We ran DFT (r2SCAN) on Sr$_2$Co$_2$Ge$_2$N (space group C2/m) and found that its electric field gradient V$_{zz}$ at Sr is -1.59 ×10²¹ V/m², its EFG asymmetry parameter η at the Sr site is 0.83, its size of the Sr NMR quadrupolar coupling C$_Q$ is 11.7 MHz, its highest NQR transition frequency for Sr is 1.84 MHz, its electric field gradient V$_{zz}$ at Co is -3.61 ×10²¹ V/m² and its EFG asymmetry parameter η at the Co site is 0.99.
When Ba$_3$YRhO$_6$ (barium yttrium rhodium oxide) (space group R$\bar{3}$c) (at 300 K) is calculated with DFT (r2SCAN), the a-axis lattice thermal conductivity is 4.7 W/m-K, the lattice contribution to the b-axis thermal conductivity is 4.7 W/m-K and the c-axis phonon thermal conductivity k$_{ph}$ is 8.6 W/m-K.
When intermetallic ZrNi$_2$Pt (space group I$\bar{4}$m2) is calculated with DFT (r2SCAN), the CIE L* is 79, the redness (a*) is -2, the CIELAB b* is -3 and the chroma C* is 3.
When intermetallic Co$_2$Pd$_2$Ni$_5$(100) (space group C2/m) (15.4 Å film) is calculated with DFT (PBEsol), the mean NN distance is 2.428 Å, the z$_{max}$ − z$_{min}$ of the slab's atomic positions is 14.58 Å and the minimum distance between any two atoms is 2.336 Å.
When intermetallic Pt$_4$Ag (space group Immm) is calculated with DFT (r2SCAN), the CIE L* is 88, the redness (a*) is 0.00, the CIELAB b* is 5 and the chroma C* is 5.
When MgV$_4$O$_{10}$ (magnesium vanadium oxide) (space group P$\bar{1}$) (at 600 K) is calculated with r²SCAN+U, the frequency at which the normalised accumulated lattice thermal conductivity for 100 nm crystallites reaches 50% is 87 cm^-1 and the frequency at which the normalised accumulated lattice thermal conductivity for 100 nm crystallites reaches 90% is 251 cm^-1.
When the (210) surface of Na4Si23 (space group Pm-3n) is calculated with DFT (r2SCAN), the γ$_{surf}$ is 0.86 J m-2.
We ran DFT (r2SCAN) on substitutional K on the Ba site (K$_{Ba}$) (10-fold site) in BaS$_3$ (barium sulfide) (space group P2$_1$2$_1$2) (1 in 8) and found that its a is 8.442 Å, its b is 10.11 Å, its c is 5.117 Å, its mean distance between the dopant and its 10 nearest neighbours is 3.425 Å and its ΔV/V (per-atom volumes) is 0.585 %.
When SrMgSn(PO$_4$)$_2$ (space group P$\bar{1}$) is calculated with DFT (r2SCAN) (remark: without LO-TO splitting), the highest-frequency Γ mode without LO–TO splitting is 1137 cm^-1.
When Pd$_8$In$_2$S (palladium indium sulfide) (space group P4/mmm) is calculated with DFT (r2SCAN), the ε′(633 nm) is -9.1 and the imaginary dielectric function ε$_2$(633 nm) is 24.
We ran hybrid DFT (HSE06) on a Se–In defect pair (Se$_{As}$–In$_{Ga}$) in zinc-blende GaAs (space group F$\bar{4}$3m) and found that its total spin moment for q = +1 is 0 Bohr magnetons.
We ran DFT (r2SCAN) on MgCrB4 (space group P6/mmm) and found that its magnetic moment per atom is 0.00 μ_B/atom.